DFT results

When Al3Ru4Ta (P4/mmm) is calculated with DFT (PBEsol), the unit cell volume (Z = 1) is 110.1 Å³.

We ran DFT (r2SCAN) on AsRhS (Pmn21) and found that its conventional cell volume is 101.0 Å³, its number of atoms in the cell is 6 and its volume per atom is 16.83 Å³.

We ran DFT (r2SCAN) on ordered Sn0.4Si0.6 (R3m) and found that its volume of the conventional unit cell (hexagonal axes, 30 atoms) is 772.6 Å³ and its volume per atom is 25.75 Å³.

When Ba2FeN3Sr (P-3) is calculated with DFT (r2SCAN), the unit-cell volume is 900.9 Å³, the number of formula units Z is 6 and the volume per atom is 21.45 Å³.

We ran DFT (PBEsol) on Co2Ga2Sc (I4/mmm) and found that its volume of the conventional unit cell is 145.8 Å³ and its number of formula units Z is 2.

We ran DFT (PBEsol) on Hg2Mn5S6Se (Imm2) (remark: not the ground state) and found that its volume of the unit cell (Z = 2) is 632.4 Å³ and its volume per atom is 22.58 Å³.

When ordered Rb0.5Na1.5O (P6/mmm) is calculated with DFT (PBE), the volume of the conventional unit cell is 105.5 Å³ and the number of atoms in the cell is 6.

When O3Rb2Ti (Cmce) is calculated with DFT (r2SCAN), the cell volume V (Z = 8) is 956.6 Å³.

When Cl4O3SSe (R-3) is calculated with r²SCAN+D4, the unit cell volume (hexagonal axes) is 1178 Å³ and the number of formula units Z is 6.

When Al2NbTi (Pmmm) is calculated with PET-OMat-S (machine-learned potential), the unit cell volume (Z = 1) is 66.18 Å³.

When ordered ScSb0.5As0.5 (R-3m) is calculated with DFT (PBEsol), the cell volume V (hexagonal axes, 12 atoms) is 264.9 Å³.

We ran LAK on Al5As3Se3 (Pmm2) and found that its conventional cell volume (11 atoms) is 272.2 Å³.

We ran PET-MAD-S 1.6 (machine-learned potential) on AlCa2O6V (Fm-3m) and found that its unit cell volume is 413.8 Å³, its number of formula units Z is 4 and its volume per atom is 10.35 Å³.

We ran DFT-LDA on NbSeSi (P4/nmm) and found that its unit cell volume (6 atoms) is 104.5 Å³.

We ran DFT (PBEsol) on CdO3Zn2 (P3m1) and found that its conventional cell volume is 78.38 Å³ and its number of atoms in the cell is 6.

When Li3Nb2BiO9 (P-3m1) is calculated with DFT (r2SCAN), the cell volume V (15 atoms) is 191.2 Å³.

When ordered W0.25Mo0.75N (Fmm2) is calculated with PET-MAD-S 1.6 (machine-learned potential), the cell volume (32 atoms) is 323.0 Å³.

When ordered NaCl0.75Br0.25 (P4/mmm) is calculated with SevenNet-0 (machine-learned potential), the unit cell volume (8 atoms) is 178.8 Å³ and the volume per atom is 22.35 Å³.

When ordered Ga0.5Al0.5 (Pm-3m) is calculated with PBE+D3(BJ), the volume of the conventional unit cell (2 atoms) is 34.04 Å³.

We ran DFT-LDA on BaLi2SSiTe3 (Cm) and found that its volume of the conventional unit cell is 435.8 Å³ and its number of atoms in the cell is 16.

When SrCl2 (P-3m1) is calculated with r²SCAN+D3(BJ), the unit cell volume is 94.43 Å³ and the number of formula units Z is 1.

We ran DFT (PBEsol) on Al2MoTi (Imm2) and found that its volume of the unit cell is 122.4 Å³ and its number of formula units Z is 2.

We ran r²SCAN+rVV10 on Rb2NaBiCl6 (P21/c) and found that its volume of the conventional unit cell is 594.0 Å³ and its number of atoms in the cell is 20.

We ran DFT (PBE) on F3Y (Fm-3m) and found that its cell volume V is 173.3 Å³ and its number of atoms in the cell is 16.